Calculated properties

| compound | space group | method | result |
|---|---|---|---|
| CdAl4P4Se | R3m | r²SCAN + spin-orbit coupling | hole-band spin splitting 0.00 meV; spin-orbit-induced spin splitting in the conduction band 0.00 meV |
| MgGa2F6 | C2/c | r²SCAN + spin-orbit coupling | hole-band spin splitting 0.00 meV; VB spin-splitting coefficient α 0.00 eV Å; spin-orbit-induced spin splitting in the conduction band 0.00 meV; SOC-induced spin-splitting parameter α (conduction band) 0.00 eV Å |
| RbTlInCl3 | C2/m | r²SCAN + spin-orbit coupling | hole-band spin splitting 0.00 meV; VB spin-splitting coefficient α 0.00 eV Å; spin-orbit-induced spin splitting in the conduction band 0.00 meV; SOC-induced spin-splitting parameter α (conduction band) 0.00 eV Å |
| C11H11FN2OS | P-1 | r²SCAN + spin-orbit coupling | hole-band spin splitting 0.00 meV; VB spin-splitting coefficient α 0.00 eV Å; spin-orbit-induced spin splitting in the conduction band 0.00 meV; SOC-induced spin-splitting parameter α (conduction band) 0.00 eV Å |
| C9H6Cl4N4O2 | P-1 | r²SCAN + spin-orbit coupling | hole-band spin splitting 0.00 meV; VB spin-splitting coefficient α 0.00 eV Å; spin-orbit-induced spin splitting in the conduction band 0.00 meV; SOC-induced spin-splitting parameter α (conduction band) 0.00 eV Å |
| AgPF6 | R-3m | r²SCAN + spin-orbit coupling | hole-band spin splitting 0.00 meV; VB spin-splitting coefficient α 0.00 eV Å; spin-orbit-induced spin splitting in the conduction band 0.00 meV; SOC-induced spin-splitting parameter α (conduction band) 0.00 eV Å |
| Ba3VBS7 | Pnma | r²SCAN + spin-orbit coupling | hole-band spin splitting 0.00 meV; VB spin-splitting coefficient α 0.00 eV Å; spin-orbit-induced spin splitting in the conduction band 0.00 meV; SOC-induced spin-splitting parameter α (conduction band) 0.00 eV Å |
| BaCu2SiS4 | I222 | r²SCAN + spin-orbit coupling | hole-band spin splitting 0.00 meV; VB spin-splitting coefficient α 0.06 eV Å; spin-orbit-induced spin splitting in the conduction band 0.00 meV |
| Bi24V2O41 | P222 | r²SCAN + spin-orbit coupling | hole-band spin splitting 0.00 meV; spin-orbit-induced spin splitting in the conduction band 100 meV; SOC-induced spin-splitting parameter α (conduction band) 0.58 eV Å |
| ScSbO4 | C2/c | r²SCAN + spin-orbit coupling | hole-band spin splitting 0.00 meV; VB spin-splitting coefficient α 0.00 eV Å; spin-orbit-induced spin splitting in the conduction band 0.00 meV; SOC-induced spin-splitting parameter α (conduction band) 0.00 eV Å |
| Mg2Al2Te2Se3 | P-3m1 | r²SCAN + spin-orbit coupling | hole-band spin splitting 0.00 meV; VB spin-splitting coefficient α 0.00 eV Å; spin-orbit-induced spin splitting in the conduction band 0.00 meV; SOC-induced spin-splitting parameter α (conduction band) 0.00 eV Å |
| Li10N3I | P-6m2 | r²SCAN + spin-orbit coupling | hole-band spin splitting 9 meV; spin-orbit-induced spin splitting in the conduction band 0.00 meV |